First-principles data

We ran DFT (r2SCAN) on Zn$_2$Au$_3$Pd$_7$ (Fmmm, no. 69) and found that its a is 5.669 Å, its lattice parameter b is 7.607 Å and its c-axis lattice parameter is 17.04 Å.
We ran DFT (r2SCAN) on wolframite-type scandium tantalate (P2/c, no. 13) (+2% uniaxial strain parallel to [100]) and found that its a is 4.903 Å, its lattice parameter b is 5.638 Å, its c-axis lattice parameter is 5.077 Å, its density is 6.863 g cm⁻³, its mean distance to the closest neighbouring atom is 1.955 Å and its distance from scandium to the closest atom in its first coordination shell is 2.085 Å.
When Mo$_2$Br$_7$Cl (Cm, no. 8) is calculated with r2SCAN+rVV10, the a is 12.11 Å, the lattice parameter b is 6.876 Å, the c-axis lattice parameter is 8.595 Å, the density is 4.894 g cm⁻³, the mean distance to the closest neighbouring atom is 2.474 Å and the β (conventional cell) is 131.7 deg.
When baddeleyite-type TiO2 (P21/c) is calculated with DFT (r2SCAN), the a is 4.802 Å, the lattice parameter b is 4.869 Å, the c-axis lattice parameter is 5.036 Å, the density is 4.573 g cm⁻³, the mean distance to the closest neighbouring atom is 1.907 Å and the β (conventional cell) is 99.84 deg. Measurements on it find a density of 4.72 g/cm³ (akaogiite).
We ran hybrid DFT (HSE06) on Cs$_2$GeP$_2$ (Ibam, no. 72) and found that its a is 7.582 Å, its lattice parameter b is 14.34 Å, its c-axis lattice parameter is 6.402 Å, its density is 3.820 g cm⁻³, its mean distance to the closest neighbouring atom is 2.841 Å and its distance from germanium to the closest atom in its first coordination shell is 2.362 Å.
We ran DFT (r2SCAN) on scheelite-type calcium molybdate and found that its a is 5.226 Å, its c-axis lattice parameter is 11.38 Å, its density is 4.274 g cm⁻³, its mean distance to the closest neighbouring atom is 1.888 Å, its distance from oxygen to the closest atom in its first coordination shell is 1.776 Å and its longest O bond length in the first coordination shell is 1.776 Å. When it is measured, a = 5.24, c = 11.46 Å (H0_4) and the density is 4.35 g/cm³ (tetragonal, 298 K).
When an In substitutional on Nb in monoclinic fergusonite lutetium niobate (1 in every 4 substituted) is calculated with DFT-PBEsol, the a is 7.082 Å, the lattice parameter b is 10.79 Å, the c-axis lattice parameter is 5.142 Å, the mean distance between the dopant and its 4 nearest neighbours is 2.072 Å and the atomic volume change ΔΩ/Ω$_0$ is 1.583 %.
We ran DFT (r2SCAN) on Ir$_3$YB$_2$ (P6/mmm, no. 191) and found that its a is 5.449 Å, its c-axis lattice parameter is 3.119 Å, its density is 14.23 g cm⁻³ and its mean distance to the closest neighbouring atom is 2.366 Å.